SrAl2PbO6 in P4/mmm by DFT (PBEsol) → cell volume (Z = 1) 107.3 Å³, volume per atom 10.73 Å³
ZnPt in #221 by PET-OMAD-S (machine-learned potential) → cell volume (2 atoms) 27.78 Å³
YPt2Be2 in #139 by DFT (r2SCAN) → cell volume (Z = 2) 155.4 Å³
Sn3P4 in #176 by DFT-LDA → cell volume 389.7 Å³, number of formula units Z 2
W2Sn2SeTe7 in #6 by rev-vdW-DF2 → cell volume 346.3 Å³, number of formula units Z 1, volume per atom 28.86 Å³
TaIrNi in #194 by LAK → cell volume (Z = 2) 86.49 Å³
W2MoB2 in #127 by hybrid DFT (HSE06) → cell volume 113.1 Å³, number of atoms in the cell 10
LiGdSiTe4 in Pnma by DFT (r2SCAN) → cell volume (Z = 4) 923.2 Å³
TiMoN2 in #156 by DFT (PBE) → cell volume (Z = 2) 79.62 Å³, volume per atom 9.952 Å³
MnTiO4 in #31 by r2SCAN+U → cell volume (Z = 2) 118.3 Å³
otavite (CdCO3) by SevenNet-l3i5 (machine-learned potential) → cell volume (hexagonal axes, Z = 6) 361.7 Å³
ScCu4In in #216 by rMS-RPBEl → cell volume 349.0 Å³, number of formula units Z 4, volume per atom 14.54 Å³